Q: What does DFT (r2SCAN) give for orthorhombic SiC (Cmc2$_{1}$, orthorhombic)?
A: The cell volume (24 atoms) is 263.3 Å³.

Task: estimate the SevenNet-0 (machine-learned potential) result for MoFe2B4 (Immm).
Answer: cell volume (Z = 2) 116.7 Å³